Calculated properties

Task: estimate the r²SCAN result for LiSmSn2 (Cmcm).
Answer: mass density 6.89 g/cc

Q: What does r²SCAN give for Sc5AuGa2 (I4/mcm)?
A: The elastic stiffness C11 is 142 GPa, the elastic stiffness C12 is 65.4 GPa, the elastic stiffness C13 is 58.0 GPa, the elastic stiffness C33 is 111 GPa, the elastic stiffness C44 is 32.4 GPa and the elastic stiffness C66 is 57.6 GPa.

Task: estimate the Boltzmann equation in PET-MAD, on a structure that the potential relaxed and DFT didn't result for BeCdGe2As4 (I-4) (temperature: 300).
Answer: MLIP-BTE ⟨κ_lat⟩ at 300 K 13.55 W/m·K, largest principal value of the lattice thermal conductivity tensor at 300 K (machine learning interatomic potential, phonon BTE) 14.52 W/m·K, min. principal κ_L (300 K, BTE, MLIP) 11.62 W/m·K, max-to-min anisotropy ratio of the phonon thermal conductivity at 300 K from BTE calculations with a machine-learned force field 1.25, mean lattice contribution to the thermal conductivity at 300 K with all elements monoisotopic (Boltzmann equation, machine-learnt potential) 14.02 W/m·K and average phonon broadening relative to mode frequency at 300 K from the BTE with a machine-learning force field 0.55 %

Task: estimate the r²SCAN result for K2Li3IrO6 (C2/m).
Answer: ΔE_f -1.47 eV/atom